1. Au2SiSe2S (space group Cmc21): r2SCAN+rVV10 electron band mass 0.58 m_e
2. ordered NaBeAs0.25P0.75 (space group I4mm, tetragonal): r2SCAN-L electron band mass 0.53 m_e
3. ordered In0.4Al0.6P0.4Sb0.6 (space group R3m, rhombohedral): HSE06 electron band mass 0.15 m_e
4. Hf5GeN8 (space group R-3m, rhombohedral): mBEEF electron band mass 0.30 m_e
5. SnCd2Cs2Te4 (space group C2/m, monoclinic): r2SCAN+rVV10 electron band mass 0.40 m_e
6. Mg2Sn5ZnO8 (space group P4mm): rev-vdW-DF2 (remark: doubtful) electron band mass 0.48 m_e
7. K3CePu2O9 (space group Cm): r²SCAN electron band mass 15.00 m_e
8. C28H24N2O4Te4 (space group P-1, triclinic): rVV10 electron band mass 0.71 m_e
9. NaAgI6 (space group P-1), +0.75% biaxial strain in the (001) plane: GLLB-SC electron band mass 1.15 m_e
10. SbP4O12 (space group C2/c, monoclinic): r²SCAN electron band mass 16.00 m_e
11. WTeO6 (space group P3): LDA electron band mass 0.68 m_e
12. Hg2MoO6Se (space group Pbcm, orthorhombic): r²SCAN electron band mass 1.00 m_e
13. NaFr2SbCl6 (space group Fm-3m, cubic): r2SCAN+rVV10 electron band mass 0.63 m_e
14. C2H7O2N3 (space group P-1, triclinic): r2SCAN+rVV10 electron band mass 3.50 m_e
15. ordered SnSbO2I0.5Cl0.5 (space group Amm2, orthorhombic): PBEsol (remark: doubtful: it relaxed to a cell whose proportions differ from the given one's by over 8%) electron band mass 0.34 m_e
16. CsRb4KSb2 (space group P-6m2): r2SCAN+rVV10 electron band mass 0.18 m_e
17. Mg2SeS (space group P-4m2), -3% uniaxial strain along [100]: PBEsol+D3(BJ) electron band mass 0.24 m_e
18. BaCa6O17P4 (space group R-3m, rhombohedral): r²SCAN electron band mass 0.65 m_e
19. GeSCl2 (space group Pnna): r2SCAN+rVV10 electron band mass 0.67 m_e
20. C2CdN2 (space group P42/mnm): r2SCAN+D3(BJ) electron band mass 0.91 m_e
21. C19H12N2O2 (space group C222_1, orthorhombic): r2SCAN+rVV10 electron band mass 5.40 m_e
22. K2UO4 (potassium uranate) (space group Pbam, orthorhombic): r²SCAN electron band mass 15.00 m_e
23. NbTiCoO6 (space group P4_2nm, tetragonal): r2SCAN+U electron band mass 1.10 m_e
24. ordered GaP0.25As0.25Sb0.5 (space group Pmm2, orthorhombic): LDA (remark: doubtful: the gap is so narrow that the bands may be inverted) electron band mass 0.02 m_e